According to band alignment in G0W0 (on r2SCAN's bands), the (100) Li2Si4O9 surface in Pmc2_1 has a surface IP (G0W0) of 9.23 eV and a surface EA (G0W0) of 0.11 eV.